Computed values

CuAl3P2Se2 (space group P-4m2); a thermal average over PBEsol's bands (fitted to HSE06's, with spin-orbit coupling); holes' conductivity mass on HSE06's bands: 1.043 mₑ